DFT results

RbLiH2Cl4 in I422 was studied in rSCAN, where its cell volume V equals 354.9 Å³ and its number of formula units Z equals 2.
sphalerite-type cadmium(II) selenide was studied in DFT-r2SCAN, where its volume of the unit cell equals 231.3 Å³ and its number of atoms in the cell equals 8.
SnAlF5 in Immm was studied in DFT-HSE06, where its cell volume equals 210.3 Å³ and its number of formula units Z equals 2.
Within revTPSS, YCo4B in P6/mmm is found to have a unit cell volume of 143.4 Å³, a number of formula units Z of 2 and a volume per atom of 11.95 Å³.
Within r2SCAN+rVV10, KPbPu2Br8 in P2/m is found to have a unit cell volume (Z = 1) of 435.6 Å³ and a volume per atom of 36.30 Å³.
Within DFT-PBEsol, LiLuS2 in R-3m is found to have a volume of the conventional unit cell (hexagonal axes) of 224.7 Å³ and a number of atoms in the cell of 12.
Within r2SCAN-L, AuAgBr6 in P312 is found to have a unit cell volume of 223.5 Å³, a number of atoms in the cell of 8 and a volume per atom of 27.94 Å³.
Within MACE-MPA-0 (machine-learned potential), CsAgO in I4/mmm is found to have a unit-cell volume of 676.7 Å³, a number of formula units Z of 8 and a volume per atom of 28.19 Å³.
ordered LaZnAl2Si0.5Ge0.5 in Amm2 was studied in rev-vdW-DF2, where its unit-cell volume equals 399.9 Å³ and its number of atoms in the cell equals 20.
Si4Ge3C in P-43m was studied in SCAN, where its cell volume (8 atoms) equals 144.3 Å³.
zinc molybdenum oxide in I4_1/a was studied in vdW-DF3-opt1, where its cell volume V equals 264.1 Å³, its number of formula units Z equals 4 and its volume per atom equals 11.01 Å³.
Within revPBE+D3, zircon erbium vanadate is found to have a unit cell volume of 314.6 Å³ and a number of atoms in the cell of 24.
Within AM05, KSrFe4As4 in C2/m is found to have a cell volume of 362.0 Å³ and a number of atoms in the cell of 20.
Within HISS, Ta3W2Mo in P2/m is found to have a volume of the unit cell of 100.1 Å³ and a number of formula units Z of 1.
CoInSn in F-43m was studied in DFT-PBEsol, where its unit cell volume equals 227.0 Å³, its number of formula units Z equals 4 and its volume per atom equals 18.92 Å³.
gamma-indium(II) selenide was studied in PET-MAD-S 1.6+D3(BJ) (machine-learned potential), where its unit-cell volume (hexagonal axes) equals 350.8 Å³ and its number of formula units Z equals 6.